r2SCAN+U with the gap of HSE06, with independent particles predicts that Mn₃Ca₂O₈ (No. 12) (gap: HSE06, wavelength: 331, period: 100, width: 30, height: 150) has a n (film, λ = 331 nm) of 2.73 and an imaginary refractive index k of the film at 331 nm of 0.08.